{"compound": "Be5Se4S", "space_group": "R3m", "method": "r²SCAN+rVV10, harmonic", "zero-point energy by r2SCAN [meV per atom]": 64.0, "vibrational entropy at 298 K by r2SCAN [J/(mol K)]": 202}